DFT results

Q: What does DFT-PBEsol give for Ca3Cd6BiSb2 (C2/m, No. 12)?
A: The average of the 12 shortest interatomic distances from the Cd site is 3.268 angstrom.